According to HSE, conduction electrons in NdZnPO [No. 166] has a 900 K Seebeck coefficient when doped to 1e+18 carriers per cubic centimeter of -727 uV/K, a 900 K Seebeck coefficient when doped to 1e+19 carriers per cubic centimeter of -528 uV/K, a 900 K Seebeck coefficient when doped to 1e+20 carriers per cubic centimeter of -331 uV/K and a 900 K Seebeck coefficient when doped to 1e+21 carriers per cubic centimeter of -141 uV/K.
At the rev-vdW-DF2 level, Sb4O2S2TeSe [No. 8] shows a VRH shear modulus G of 17.32 GPa, a Young's modulus E in the Hill approximation of 42.84 GPa, a largest normal-mode wavenumber at the simulation cell's Brillouin-zone center of 563.0 cm^-1, a Sb2OSSe–Sb2OSTe mixing energy (C2/m endmembers as reference) of 3.072 meV/atom and a Poisson's ratio (Voigt–Reuss–Hill average) of 0.237.
At the DD-RSH-CAM level, Mg on Ga's site in GaAl4Sb5 [Imm2] shows an ε(0/-) − Ev of 0.03 eV and an Ec − ε(0/-) of 1.61 eV.
At the r2SCAN with the coupling to phonons level, LaPd2Al3 [No. 191] shows a linear specific heat coefficient at the r2SCAN level of 8.80 mJ/(mol K²).
According to HSE, ThMgIr2H6 [R-3m] has a calculated lowest direct bandgap of 1.94 eV, a calculated band gap including spin-orbit coupling of 0.73 eV and a calculated smallest same-k valence-to-conduction gap with SOC of 1.49 eV.
At the r2SCAN+rVV10 shifted to the HSE06 gap level, GaI (gallium monoiodide) [No. 139] shows a RI at 589 nm (polarization ⊥ c) of 3.21 and a nc(589 nm) of 3.57.
At the r²SCAN level, Mn2Fe [No. 189] shows a spectral reflectance R(λ) at 450 nm of 55 %, a spectral reflectance R(λ) at 550 nm of 59 %, a spectral reflectance R(λ) at 633 nm of 59 % and a spectral reflectance R(λ) at 650 nm of 59 %.
According to LDA, CdPb4S5 [No. 71] has a VRH shear modulus G of 32.23 GPa, a Young's modulus E in the Hill approximation of 83.47 GPa, a Poisson's ratio (Voigt–Reuss–Hill average) of 0.295, a longitudinal wave velocity of the polycrystalline aggregate of 3.778 km s⁻¹ and a polycrystalline transverse sound velocity of 2.037 km s⁻¹.
At the r²SCAN level, Co3ZnIn2 [No. 123] shows a highest spin moment in any atom-centred sphere of 1.50 μB.
According to r2SCAN+U+rVV10, AgVI3 [R-3] has a Vzz(I) of -15.7 ×10²¹ V/m², a ηQ(I) of 0.56, a magnitude of e²qQ/h at the I site of 260 MHz and a highest zero-field quadrupole resonance frequency of the I nuclei of 74.0 MHz.
According to r²SCAN, LaPd2Au2Zn [Cmmm] has an unscreened Drude ħω_p of 5.00 eV, a smallest principal Drude plasma energy ħω_p of 3.54 eV, an energy of the lowest plasmon mode of 8.84 eV, a localised surface plasmon Q factor (−ε1/ε2) for 633 nm light of 0.19, a solar-weighted absorptance of an optically thick sample of 38 % and a daylight transmittance of a 10 nm film of 31 %.
At the r2SCAN+rVV10 level, RbErZnTe3 [No. 63] (for T = 300 K) shows a κ-weighted median phonon group velocity for transport along the least conductive direction of 0.82 km s⁻¹ and a median relaxation time of heat-carrying phonons along the lowest-κ direction of 17 ps.
According to r²SCAN, La2Pd3Ga5 [No. 72] has a number of electrons in occupied 5d states per La atom of 2.1, a La 5d-band center vs. EF (occupied states) of -2.39 eV, a number of electrons in occupied 4f states per La atom of 0.2, a La 4f-band center vs. EF (occupied states) of -1.75 eV, a number of electrons in occupied 4d states per Pd atom of 9.2 and a Pd 4d-band center vs. EF (occupied states) of -3.45 eV.
At the r²SCAN level, YbAg2Se2 [No. 164] shows a CIELAB lightness L* of 57, a color coordinate a* of -3, a CIELAB b* (+ yellow, − blue) of -1 and a chroma C* of 3.
According to r2SCAN+D4, CuGa2F7 [C2/c] has a magnetic moment per atom of 0.00 μ_B/atom.
According to HSE, K3SeO4F [No. 215] has a mass per unit volume of 2.692 g/cc, a mean nearest-neighbour distance of 2.143 Å and a unit-cell parameter a of 5.564 Å.
At the TASK level, ordered Rb0.5Na0.5GeH3 [No. 6] (using the KNaGe2H6 cell parameters) shows a calculated Eg (direct) of 3.732 eV.
According to r²SCAN, AsS2 [No. 5] has a powder SHG coefficient of 33.0 pm/V, a maximum second-order NLO coefficient d for co-polarized fundamental and SH waves of 77.1 pm/V and a Miller coefficient of 0.138 pm/V.
At the G0W0 from r2SCAN (with r2SCAN's spin-orbit coupling added) level, wurtzite-derived Mg2SbN3 shows a calculated direct bandgap Eg,dir (G0W0 with SOC) of 3.09 eV and a calculated Eg,dir − Eg (G0W0+SOC) of 0.00 eV.
At the HSE level, Ag5F4I [I4/m] (on the lattice of Ag5F4Br) shows a strong optical absorption onset E_onset at 10 μm⁻¹ of 3.687 eV, a spectral reflectance at 589 nm of 15.12 %, a refractive index at 589 nm of 2.272, an extinction coefficient k at 589 nm of 0.030, a refractive index at 193 nm of 1.781 and an extinction coefficient k at 193 nm of 1.080.
At the r2SCAN + SOC level, mobile holes (h⁺) in YAl7N8 [No. 8] (remark: The holes are so heavy that they may hop rather than move in bands, which the calculation assumes) shows a 300 K Seebeck coefficient when doped to 1e+18 carriers per cubic centimeter of 743 uV/K, a 300 K Seebeck coefficient when doped to 1e+19 carriers per cubic centimeter of 545 uV/K, a 300 K Seebeck coefficient when doped to 1e+20 carriers per cubic centimeter of 348 uV/K and a 300 K Seebeck coefficient when doped to 1e+21 carriers per cubic centimeter of 157 uV/K.
According to PET-OMat-S (machine-learned potential), As substituting for Pb in Sc3BPb [R-3m] (1 in 7) has a substitutional energy of -0.41 eV.
At the GGA-PBEsol level, CoPb2 [No. 140] (using the CoSn2 cell parameters) shows a wavenumber of the lowest-lying optical phonon at the Brillouin zone centre (negative if imaginary) of 91.79 cm^-1.
According to r2SCAN+rVV10, C15H10BrClO2S [No. 2] has a Vzz(S) of -19.7 ×10²¹ V/m², a ηQ(S) of 0.16, a magnitude of e²qQ/h at the S site of 33.1 MHz, a highest zero-field quadrupole resonance frequency of the S nuclei of 16.6 MHz, a Vzz(Br) of 74.2 ×10²¹ V/m² and a ηQ(Br) of 0.08.